Simulation summary

Calculations on orthorhombic Ga5Ni2Ca in Immm with r2SCAN yield an energy above hull of 43 meV/atom, a cohesive energy of 3.65 eV/atom, a states at Fermi level of 0.26 per eV per atom, an unenhanced Sommerfeld coefficient of 4.96 mJ/(mol K²) and a density of 6.40 g/cm³. With r2SCAN, we obtain for Ta2VPtN in P4/mmm an energy above hull of 54 meV/atom, a cohesive energy of 7.07 eV/atom, a states at Fermi level of 0.52 per eV per atom, an unenhanced Sommerfeld coefficient of 6.10 mJ/(mol K²), a density of 14.73 g/cm³ and a formation energy with spin-orbit coupling of -0.864 eV/atom. With r2SCAN, we obtain for Ca3IrN3 in Cmcm an energy above hull of 0.0 meV/atom, a cohesive energy of 4.80 eV/atom, a states at Fermi level of 0.42 per eV per atom, an unenhanced Sommerfeld coefficient of 6.86 mJ/(mol K²), a density of 5.41 g/cm³ and a formation energy with spin-orbit coupling of -0.837 eV/atom. With r2SCAN, we obtain for triclinic SnGaMg in P-1 an energy above hull of 120 meV/atom, a cohesive energy of 2.63 eV/atom, a states at Fermi level of 0.31 per eV per atom, an unenhanced Sommerfeld coefficient of 2.19 mJ/(mol K²), a density of 5.20 g/cm³ and a formation energy with spin-orbit coupling of -0.021 eV/atom. With r2SCAN, we obtain for monoclinic Ga2Cu2PtNi2 in C2/m an energy above hull of 75 meV/atom, a cohesive energy of 4.34 eV/atom, a states at Fermi level of 0.46 per eV per atom, an unenhanced Sommerfeld coefficient of 7.56 mJ/(mol K²), a density of 10.99 g/cm³ and a formation energy with spin-orbit coupling of -0.270 eV/atom. With r2SCAN, we obtain for rhombohedral Co6NbTa6 in R-3m an energy above hull of 60 meV/atom, a cohesive energy of 6.48 eV/atom, a states at Fermi level of 0.93 per eV per atom, an unenhanced Sommerfeld coefficient of 28.5 mJ/(mol K²), a density of 13.81 g/cm³ and a formation energy with spin-orbit coupling of -0.136 eV/atom. Calculations on monoclinic Sn2Ga6Mg in C2/m with r2SCAN yield an energy above hull of 139 meV/atom, a cohesive energy of 2.72 eV/atom, a states at Fermi level of 0.36 per eV per atom, an unenhanced Sommerfeld coefficient of 7.65 mJ/(mol K²), a density of 6.15 g/cm³ and a formation energy with spin-orbit coupling of 0.086 eV/atom. With r2SCAN, we obtain for orthorhombic RhTi2Zr in Immm an energy above hull of 83 meV/atom, a cohesive energy of 5.56 eV/atom, a states at Fermi level of 0.81 per eV per atom, an unenhanced Sommerfeld coefficient of 7.64 mJ/(mol K²) and a density of 6.95 g/cm³. Calculations on monoclinic AuCa2Si in P21/m with r2SCAN yield an energy above hull of 62 meV/atom, a cohesive energy of 3.73 eV/atom, a states at Fermi level of 0.49 per eV per atom, an unenhanced Sommerfeld coefficient of 4.60 mJ/(mol K²), a density of 5.07 g/cm³ and a formation energy with spin-orbit coupling of -0.684 eV/atom. Calculations on tetragonal ZnIr4Y2Ge3 in P-4m2 with r2SCAN yield an energy above hull of 47 meV/atom, a cohesive energy of 5.78 eV/atom, a states at Fermi level of 0.57 per eV per atom, an unenhanced Sommerfeld coefficient of 13.5 mJ/(mol K²), a density of 11.58 g/cm³ and a formation energy with spin-orbit coupling of -0.782 eV/atom. Calculations on tetragonal ZnCo2Mo in P4/mmm with r2SCAN yield an energy above hull of 72 meV/atom, a cohesive energy of 4.10 eV/atom, a states at Fermi level of 0.47 per eV per atom, an unenhanced Sommerfeld coefficient of 4.44 mJ/(mol K²) and a density of 9.19 g/cm³. Calculations on beta-lanthanum metal (La) with r2SCAN yield an energy above hull of 12 meV/atom, a cohesive energy of 3.92 eV/atom, a states at Fermi level of 1.97 per eV per atom, an unenhanced Sommerfeld coefficient of 4.64 mJ/(mol K²) and a density of 6.25 g/cm³. Experiment gives it a Sommerfeld coefficient of 11.5 mJ/(mol K²) (fcc) and a density of 6.18 g/cm³ (fcc). Experiment gives La (P63/mmc) a cohesive energy of 431 kJ/mol (atomisation enthalpy). With r2SCAN, we obtain for hexagonal SnHgYb in P63mc an energy above hull of 0.0 meV/atom, a cohesive energy of 2.50 eV/atom, a states at Fermi level of 0.23 per eV per atom, an unenhanced Sommerfeld coefficient of 1.62 mJ/(mol K²), a density of 10.6 g/cm³ and a formation energy with spin-orbit coupling of -0.607 eV/atom. With r2SCAN, we obtain for tetragonal InIr2Zr2 in P4/mbm an energy above hull of 13 meV/atom, a cohesive energy of 6.42 eV/atom, a states at Fermi level of 0.51 per eV per atom, an unenhanced Sommerfeld coefficient of 6.05 mJ/(mol K²), a density of 11.94 g/cm³ and a formation energy with spin-orbit coupling of -0.805 eV/atom. With r2SCAN, we obtain for orthorhombic Pt3RhV12 in Pmmm an energy above hull of 3 meV/atom, a cohesive energy of 5.37 eV/atom, a states at Fermi level of 1.06 per eV per atom, an unenhanced Sommerfeld coefficient of 39.8 mJ/(mol K²), a density of 9.88 g/cm³ and a formation energy with spin-orbit coupling of -0.466 eV/atom. With r2SCAN, we obtain for Ir2Zn3Ga in C2/c an energy above hull of 100 meV/atom, a cohesive energy of 3.85 eV/atom, a states at Fermi level of 0.37 per eV per atom, an unenhanced Sommerfeld coefficient of 5.28 mJ/(mol K²), a density of 11.03 g/cm³ and a formation energy with spin-orbit coupling of -0.259 eV/atom.